DFT results

Calculations on Ta₂Mg₃Cu₄O₁₀ (#12) (element: O) with r2SCAN, with a core hole yield an average O 1s core-electron binding energy (CEBE) in the core-hole approach of 530.24 eV and a maximum O 1s BE difference between sites of 0.27 eV.